r2SCAN run on Pt₂InSn in P6̄m2, #187 finished: reflectance at 450 nm = 48 %, reflectance at 550 nm = 57 %, reflectance at 633 nm = 63 %, reflectance at 650 nm = 62 %
r2SCAN run on Sc₃GeN in P4/mbm, #127 finished: reflectance at 450 nm = 37 %, reflectance at 550 nm = 35 %, reflectance at 633 nm = 36 %, reflectance at 650 nm = 38 %
r2SCAN run on Ni4AuZn5 in P4/mmm finished: reflectance at 450 nm = 39 %, reflectance at 550 nm = 55 %, reflectance at 633 nm = 63 %, reflectance at 650 nm = 65 %
r2SCAN run on Nb5Si3 in I4/mcm finished: reflectance at 450 nm = 47 %, reflectance at 550 nm = 50 %, reflectance at 633 nm = 54 %, reflectance at 650 nm = 54 %
r2SCAN run on Bi3O3S in R-3 finished: reflectance at 450 nm = 25 %, reflectance at 550 nm = 22 %, reflectance at 633 nm = 18 %, reflectance at 650 nm = 19 %
r2SCAN run on Ni₈GeAs₂ in C2/m, #12 finished: reflectance at 450 nm = 45 %, reflectance at 550 nm = 54 %, reflectance at 633 nm = 57 %, reflectance at 650 nm = 58 %
r²SCAN+rVV10 run on Pt2RhTe6 in C2/m finished: reflectance at 450 nm = 47 %, reflectance at 550 nm = 48 %, reflectance at 633 nm = 47 %, reflectance at 650 nm = 47 %
r2SCAN run on L12 Mn₃Ir finished: reflectance at 450 nm = 60 %, reflectance at 550 nm = 61 %, reflectance at 633 nm = 59 %, reflectance at 650 nm = 60 %